First-principles data

| formula | space group | theory | spin Hall conductivity in r2SCAN [ħ/e S/cm] | spin Hall conductivity in r2SCAN with the spin along its own flow [ħ/e S/cm] |
|---|---|---|---|---|
| Bi1 Hf2 | I4/mmm | r2SCAN, intrinsic part, bands filled at 300 K | -616 | 159 |